Simulation summary

At the PBEsol with spin–orbit coupling level, 1T-titanium(IV) telluride shows a (1/ρ)(dρ/dT) at 300 K of 0.36 % per K, a volume resistivity at 77 K of 7.8 μΩ-cm, a current-weighted electron mean free path at 300 K of 5.1 nm, a transport relaxation time τtr (Drude model, 300 K) of 9.4 fs, a Wiedemann–Franz electronic thermal conductivity at 300 K of 15 W/(m K) and a Drude plasma energy of 3.3 eV.
At the PBEsol with spin–orbit coupling level, SrGaSn (space group #194) shows a (1/ρ)(dρ/dT) at 300 K of 0.35 % per K, a volume resistivity at 77 K of 11 μΩ-cm, a 8 nm wire resistivity at 300 K along the best of three axes of 120 μΩ-cm, a current-weighted electron mean free path at 300 K of 12 nm, a transport relaxation time τtr (Drude model, 300 K) of 22 fs and a Wiedemann–Franz electronic thermal conductivity at 300 K of 13 W/(m K).
At the r2SCAN level, Y₂CuGa₃ (space group #156) shows a (1/ρ)(dρ/dT) at 300 K of 0.36 % per K, a volume resistivity at 77 K of 5.3 μΩ-cm, a 8 nm wire resistivity at 300 K along the best of three axes of 52 μΩ-cm, a current-weighted electron mean free path at 300 K of 15 nm, a transport relaxation time τtr (Drude model, 300 K) of 24 fs and a Wiedemann–Franz electronic thermal conductivity at 300 K of 23 W/(m K).
At the r2SCAN level, Cu₇Si (space group #225) shows a (1/ρ)(dρ/dT) at 300 K of 0.38 % per K, a volume resistivity at 77 K of 0.82 μΩ-cm, a 8 nm wire resistivity at 300 K along the best of three axes of 22 μΩ-cm, a current-weighted electron mean free path at 300 K of 20 nm, a transport relaxation time τtr (Drude model, 300 K) of 20 fs and a Wiedemann–Franz electronic thermal conductivity at 300 K of 120 W/(m K).
According to r2SCAN, YPtSn (space group #189) has a (1/ρ)(dρ/dT) at 300 K of 0.35 % per K, a volume resistivity at 77 K of 5.9 μΩ-cm, a 8 nm wire resistivity at 300 K along the best of three axes of 28 μΩ-cm, a current-weighted electron mean free path at 300 K of 12 nm, a transport relaxation time τtr (Drude model, 300 K) of 19 fs and a Wiedemann–Franz electronic thermal conductivity at 300 K of 25 W/(m K).
At the PBEsol with spin–orbit coupling level, Sr₂PdPt₃Al₄ (space group #115) shows a (1/ρ)(dρ/dT) at 300 K of 0.36 % per K, a volume resistivity at 77 K of 5.5 μΩ-cm, a 8 nm wire resistivity at 300 K along the best of three axes of 36 μΩ-cm, a current-weighted electron mean free path at 300 K of 6.2 nm, a transport relaxation time τtr (Drude model, 300 K) of 10 fs and a Wiedemann–Franz electronic thermal conductivity at 300 K of 26 W/(m K).
At the r2SCAN level, 3R-calcium digermanide shows a (1/ρ)(dρ/dT) at 300 K of 0.36 % per K, a volume resistivity at 77 K of 8.3 μΩ-cm, a 8 nm wire resistivity at 300 K along the best of three axes of 90 μΩ-cm, a current-weighted electron mean free path at 300 K of 16 nm, a transport relaxation time τtr (Drude model, 300 K) of 27 fs and a Wiedemann–Franz electronic thermal conductivity at 300 K of 14 W/(m K).
At the r2SCAN level, SrHg₃ (space group #194) shows a (1/ρ)(dρ/dT) at 300 K of 0.34 % per K, a volume resistivity at 77 K of 9.8 μΩ-cm, a 8 nm wire resistivity at 300 K along the best of three axes of 41 μΩ-cm, a current-weighted electron mean free path at 300 K of 3.7 nm, a transport relaxation time τtr (Drude model, 300 K) of 4.3 fs and a Wiedemann–Franz electronic thermal conductivity at 300 K of 18 W/(m K).
According to r2SCAN, Nd₃Ga (space group #221) has a (1/ρ)(dρ/dT) at 300 K of 0.34 % per K, a volume resistivity at 77 K of 30 μΩ-cm, a 8 nm wire resistivity at 300 K along the best of three axes of 140 μΩ-cm, a current-weighted electron mean free path at 300 K of 1.1 nm, a transport relaxation time τtr (Drude model, 300 K) of 2.2 fs and a Wiedemann–Franz electronic thermal conductivity at 300 K of 5.6 W/(m K).
According to r2SCAN, Sr₂Cu₆P₅ (space group #139) has a (1/ρ)(dρ/dT) at 300 K of 0.36 % per K, a volume resistivity at 77 K of 6.7 μΩ-cm, a 8 nm wire resistivity at 300 K along the best of three axes of 73 μΩ-cm, a current-weighted electron mean free path at 300 K of 9.6 nm, a transport relaxation time τtr (Drude model, 300 K) of 14 fs and a Wiedemann–Franz electronic thermal conductivity at 300 K of 20 W/(m K).